crystal	symmetry	case	method	remark	energy difference ΔE with respect to the P$\bar{4}$3m ordered configuration [meV per atom]
cubic Cu$_{3}$SbS$_{4}$	No. 215	P-42m order	hybrid DFT (HSE06)	doubtful: it includes the strain energy of another functional's geometry	0.023